Simulation summary

Formula & Symmetry & Method & Magnitude of the Co quadrupole coupling constant [MHz] & Frequency of the uppermost Co NQR line [MHz] \\
\hline
MgCoAs$_{2}$O$_{7}$ & No. 14 & r2SCAN+U & 85.4 & 17.4 \\